| Formula | Space group | Case | Theory | Result |
|---|---|---|---|---|
| Ag2Bi2O2SeS | No. 99 | - | r2SCAN | mass per unit volume 8.73 g/cm³ |
| CuPtF6 | P-1 | - | r2SCAN and HSE06 | electronic contribution to the dielectric constant 2.94; ε0 − ε∞ 2.05; refr. index 1.71; birefringence δ 0.046; below-gap reflectance 0.069; high-frequency polarizability α∞ 9.08 Å³ per formula unit |
| URh2Ge2 | No. 139 | +2.4% uniaxial strain along [100] | r2SCAN | average DOS within approximately ±0.4 eV of the Fermi level 0.796 states/eV per atom; spin polarization around the Fermi energy 26.09 %; maximum local spin moment 2.622 μ_B; ΔE vs. the undeformed cell -8.545 meV atom⁻¹; uniaxial stress σ (positive in tension) 3.739 GPa |
| NdNi2In | No. 51 | - | r2SCAN | 5p orbital population per In atom (occupied states) 2.2; In 5p-band center vs. EF (occupied states) -2.51 eV |